DFT results

Ag4Zn2SiGeSe4Te4 (space group C2, No. 5) / r2SCAN / volume of the conventional unit cell (32 atoms): 872.2 Å³
Ga2InNSb2 (space group Imm2, No. 44) / optB86b-vdW / volume of the unit cell (12 atoms): 285.5 Å³
CsRbSeO4 (space group P-3m1, No. 164) / r2SCAN / volume of the unit cell: 290.8 Å³ / number of formula units Z: 2
V6Cu2CO (space group P4/mmm, No. 123) / PET-OMAD-S (machine-learned potential) / volume of the unit cell (10 atoms): 115.6 Å³ / volume per atom: 11.56 Å³
Ni5InSb (space group P4/mmm, No. 123) / r2SCAN / volume of the conventional unit cell (Z = 1): 97.30 Å³
RbCrO2 (space group R-3m, No. 166) / PBE / volume of the unit cell (hexagonal axes): 159.0 Å³ / number of formula units Z: 3 / volume per atom: 13.25 Å³
Al4SiO8 (space group C2/m, No. 12) / HSE06 / conventional cell volume: 246.5 Å³ / number of formula units Z: 2
Ca2AlTaO6 (space group Fm-3m) / MACE-MPA-0 (machine-learned potential) / unit-cell volume (Z = 4): 464.6 Å³
Sr3Se8 (space group P21/c, No. 14) / r²SCAN+rVV10 / unit cell volume (Z = 2): 592.2 Å³
AgWF8 (space group P21, No. 4) / r²SCAN+U / cell volume V: 330.0 Å³ / number of atoms in the cell: 20
Ni2Cu (space group Immm, No. 71) / HSE06 / unit-cell volume (Z = 2): 70.42 Å³
NaCa2YBr8 (space group P2/m, No. 10) / r²SCAN+rVV10 / unit cell volume: 380.3 Å³ / number of formula units Z: 1 / volume per atom: 31.69 Å³
LiAlH4 (space group P21/c) / r2SCAN / cell volume (Z = 2): 101.4 Å³
MoBr2Cl2 (space group C2/m) / r²SCAN+rVV10 / unit cell volume: 501.9 Å³ / number of formula units Z: 4
Ba3SrCa2W2O12 (space group P1) / r2SCAN / unit cell volume (20 atoms): 292.0 Å³ / volume per atom: 14.60 Å³
YZrIn2 (space group Pmmm, No. 47) / r2SCAN / conventional cell volume (4 atoms): 96.16 Å³
Sm2Fe15Co2 (space group Cm, No. 8) / PBE / unit-cell volume: 519.5 Å³ / number of atoms in the cell: 38
CaPbSeO6 (space group P312, No. 149) / LDA / unit-cell volume (9 atoms): 114.5 Å³
Ca3Cr2Si3O12 garnet / vdW-DF2 / unit cell volume: 1835 Å³ / number of formula units Z: 8
FeCoPdNi (space group Pmm2, No. 25) / PBE / volume of the conventional unit cell: 148.1 Å³ / number of atoms in the cell: 12 / volume per atom: 12.34 Å³
FrLaO2 (space group P63/mmc, No. 194) / HSE03+SOC / cell volume V: 173.9 Å³ / number of formula units Z: 2
NaTlTe2 (space group I-42d) / r²SCAN+rVV10 / cell volume V (16 atoms): 619.8 Å³ / volume per atom: 38.74 Å³
Tl2Hg3Te4 (space group C2/c) / HSE06 / cell volume V: 1255 Å³ / number of atoms in the cell: 36
apatite-type Ba5(AsO4)3Cl / r2SCAN / conventional cell volume: 753.1 Å³ / number of atoms in the cell: 42 / volume per atom: 17.93 Å³
HfZr2Se3Te2S (space group Cm, No. 8) / r²SCAN+D3(BJ) / cell volume: 495.2 Å³ / number of atoms in the cell: 18
BaPaP2 (space group R-3m) / PBEsol / unit cell volume (hexagonal axes, 12 atoms): 317.2 Å³
Ti2AsSe (space group P63/mmc) / r²SCAN+rVV10 / unit cell volume (8 atoms): 140.8 Å³
VTa4NbC6 (space group P3m1, No. 156) / r2SCAN / unit cell volume: 129.5 Å³ / number of formula units Z: 1
Zn2VWO6 (space group P21/c, No. 14) / r²SCAN+U / volume of the conventional unit cell (20 atoms): 206.4 Å³ / volume per atom: 10.32 Å³
MgHg2ZnTe4 (space group P-4m2, No. 115) / PET-MAD-S 1.6+D3(BJ) (machine-learned potential) / conventional cell volume: 260.4 Å³ / number of atoms in the cell: 8
Mg2B25 (space group P-4n2) / r2SCAN / cell volume V (54 atoms): 414.7 Å³
Hf4C3N (space group Pm-3m, No. 221) / SevenNet-l3i5 (machine-learned potential) / unit cell volume (Z = 1): 98.46 Å³ / volume per atom: 12.31 Å³